DFT results

We ran r2SCAN+U on MgVSi2O6 in C2/c, no. 15 and found that its field gradient Vzz (Mg) is -2.50 ×10²¹ V/m², its field gradient's asymmetry (Mg) is 0.08, its quadrupole coupling size (Mg) is 12.1 MHz, its highest NQR line (Mg) is 3.61 MHz, its field gradient Vzz (V) is 0.73 ×10²¹ V/m² and its field gradient's asymmetry (V) is 0.07. We ran HSE06 on BaCdIn2Cl6 in R-3 and found that its calculated band gap is 3.88 eV. We ran r2SCAN shifted to the HSE06 gap on Na3USn2S6 in C2/m and found that its refractive index at long wavelengths is 2.68, its electronic permittivity is 7.20, its refractive index at 589 nm is 3.08, its birefringence at long wavelengths is 0.416, its birefringence at 589 nm is 0.747 and its onset of direct absorption at 1 per μm is 1.76 eV. We ran r2SCAN+rVV10 on Mo2C(101) (Pbcn) on KErS2(0001) (R-3m) (remark: this method failed a lab check: work of separation) and found that its work of separation is 0.73 J/m². When RbGaH2AsO4F3 in C2/c, no. 15 is calculated with r2SCAN, the distance to the next valence band is 0.00 eV. We ran r2SCAN on Sc5Sb3N in P6_3/mcm, no. 193 and found that its field gradient Vzz (Sb) is 10.9 ×10²¹ V/m², its field gradient's asymmetry (Sb) is 0.85, its quadrupole coupling size (Sb) is 143 MHz, its highest NQR line (Sb) is 38.8 MHz, its field gradient Vzz (N) is -0.82 ×10²¹ V/m² and its field gradient's asymmetry (N) is 0.00. We ran r2SCAN+SOC on Ba5Bi2O2 in C2/m, no. 12 (remark: The undoped crystal's own electrons and holes change the coefficient by 10 μV/K or more up to 10¹⁹ per cm³ at 900 K, and the second set's often at heavier doping and lower temperature too. Those values hang on the gap, and on giving electrons and holes the same relaxation time. r2SCAN usually makes a gap too narrow. HSE06 gives these bands a gap of 1.11 eV) and found that its undoped Seebeck coefficient (best conducting, 600 K) is -220 μV/K, its undoped Seebeck coefficient (best conducting, 900 K) is -240 μV/K, its undoped Seebeck coefficient (second, 600 K) is -331 μV/K, its undoped Seebeck coefficient (second, 900 K) is -245 μV/K, its undoped Seebeck coefficient (third, 600 K) is -16 μV/K and its undoped Seebeck coefficient (third, 900 K) is -237 μV/K. When LaHfNi in P4/nmm, no. 129 is calculated with r2SCAN+rVV10, the density of states within about 0.2 eV of the Fermi level is 0.772 states/eV per atom. When Ca6CuSb2 in P-62m, no. 189 is calculated with r2SCAN+rVV10, the unscreened plasma energy of free electrons is 1.63 eV, the least unscreened plasma energy over polarisations is 0.44 eV, the lowest plasmon is 11.57 eV, the plasmonic quality −ε1/ε2 at 633 nm is 0.32, the sunlight absorbed by an opaque piece is 56 % and the daylight through a 10 nm film is 64 %. When Sr2PrCu2GaO7 in Ima2 is calculated with r2SCAN+U (remark: 4f levels left out), the calculated least direct gap is 1.63 eV. When F_i-V_Ge in zinc-blende SiGe (an ordered alloy) is calculated with r2SCAN (remark: v_Ge–F_i can rearrange into a lower defect; v_Ge(0) can rearrange into a lower defect; F_i can rearrange into a lower defect), the binding energy (positive if they attract) (v_Ge(0) + F_i(-1) → v_Ge–F_i(-1)) is 2.64 eV. We ran r2SCAN+rVV10 on La6Ge2SbSe3 in C2/m and found that its band centre from the Fermi level (filled shells, Ge 4p) is -1.18 eV, its electrons per atom (filled shells, Sb 5s) is 1.4, its band centre from the Fermi level (filled shells, Sb 5s) is -9.03 eV, its electrons per atom (filled shells, Sb 5p) is 3.7, its band centre from the Fermi level (filled shells, Sb 5p) is -2.15 eV and its electrons per atom (filled shells, Se 4p) is 4.6. We ran r2SCAN+rVV10 on the NaDySe2(10-11) surface in R-3m, no. 166 (terminated by half a layer of Na over Se, from the bulk band edges) (remark: 4f levels left out) and found that its surface electron affinity is 3.05 eV. We ran r2SCAN+rVV10 on the 121Sb Mössbauer parameters of Na3ScSb2Te6 in C2/m, no. 12 and found that its isomer shift against InSb (Sb) is -7.03 mm/s, its quadrupole coupling (Sb) is -0.10 mm/s, its field gradient Vzz (Sb) is 0.22 ×10²¹ V/m² and its field gradient's asymmetry (Sb) is 0.06. We ran PET-OMat-S (machine-learned potential) on HgYAuGa in F-43m, no. 216 and found that its volume is 21.2 Å³ per atom. When TiFeSi in P-62m, no. 189 is calculated with r2SCAN, the log moment slope with log volume is 2.14 and the hydrostatic bulk modulus is 157 GPa. We ran r2SCAN+rVV10 with HSE06 band edges on the point defect V_Sb in GaAl2Sb3 in Cc, no. 9 (site 4a at 0.12 0.08 0.37, in the growth that favours it most) (remark: further charges may be stable) and found that its formation energy with Fermi level at valence band top (charge -3) is 5.24 eV. When ferrous dititanate in C2/c, no. 15 (at 600 K) is calculated with r2SCAN+U, the frequency below which heat is carried in 100 nm grains (50%) is 95 cm-1 and the frequency below which heat is carried in 100 nm grains (90%) is 370 cm-1. We ran r2SCAN on Ti2CuZn in P4/mmm, no. 123 and found that its mean Bader charge (Ti) is 1.06 e, its mean Bader charge (Cu) is -1.16 e and its mean Bader charge (Zn) is -0.96 e. We ran r2SCAN+rVV10 with HSE06 band edges on monolayer WSe2 on Cr(110) (remark: this method failed a lab check: a barrier's change between two contacts, against spectra) and found that its electron barrier is 0.759 eV and its hole barrier is 0.990 eV. When Zn2CrTa2O8 in P-1, no. 2 is calculated with r2SCAN+U, the field gradient Vzz (Cr) is -4.89 ×10²¹ V/m², the field gradient's asymmetry (Cr) is 0.27, the quadrupole coupling size (Cr) is 17.7 MHz and the highest NQR line (Cr) is 8.98 MHz. We ran r2SCAN+SOC on RaCoTeO6 in C2, no. 5 and found that its magnetic anisotropy constant is 0.24 MJ/m³ and its magnetic anisotropy energy is 0.20 meV per magnetic atom. When GeTaS3 in Pnma is calculated with r2SCAN+rVV10, the width of hyperbolic range is 0.56 eV and the mean interband ε2 from 800 to 2500 nm is 5.1. We ran PBEsol on Ba3ZnN2O in P4/mmm, no. 123 (remark: doubtful) and found that its hole mass (harmonic mean over directions) is 0.613 m_e. We ran r2SCAN on B2AsP in I-42d, no. 122 (at 300 K) and found that its cubic forces at classical thermal displacements percent of harmonic is 11, its four phonon percent of heat carrying phonons scattering is 3 and its tunnelling percent of conductivity is 0.00. We ran HSE06+SOC on Al0.9375Ga0.0625As/In0.5Al0.4375Ga0.0625P on GaAs(110) and found that its hole barrier from the first layer into the second is 0.190 eV, its calculated first layer's gap is 1.964 eV and its calculated second layer's gap is 2.167 eV. We ran r2SCAN on Cu2Sc2O5 in Pna21 and found that its vibrational free energy (50 K) is 64 meV/atom, its vibrational free energy (100 K) is 62 meV/atom, its vibrational free energy (200 K) is 54 meV/atom, its vibrational free energy (298 K) is 39 meV/atom, its vibrational free energy (600 K) is -46 meV/atom and its vibrational free energy (1000 K) is -214 meV/atom. When SbInO3 in R3c, no. 161 is calculated with LDA, the mean electronic relative permittivity is 4.960, the long-wavelength refractive index (mean over directions) is 2.227 and the birefringence (extraordinary less ordinary index) is -0.102. We ran r2SCAN+rVV10 on LaY4Te5 in Immm and found that its calculated band gap with spin-orbit coupling is 0.00 eV. We ran r2SCAN+rVV10 on F-43m AlP(110) on P2/c GdTaO4(010), fit 2 and found that its work of separation is 0.881 J/m², its shortest distance across is 1.85 Å and its interface dipole is 1.42 eV. We ran r2SCAN+rVV10 on BiSn2Te4 in Fdd2 and found that its field gradient Vzz (Bi) is -5.27 ×10²¹ V/m², its field gradient's asymmetry (Bi) is 0.04, its quadrupole coupling size (Bi) is 53.8 MHz, its highest NQR line (Bi) is 8.97 MHz, its field gradient Vzz (Sn) is 1.69 ×10²¹ V/m² and its field gradient's asymmetry (Sn) is 0.73. When the neutral point defect V_Zn (site 1 of 3) in SrAg6Zn6 in C2/m, no. 12 (26-atom cell) is calculated with r2SCAN, the density of states within about 0.4 eV of the Fermi level is 0.327 states/eV per atom.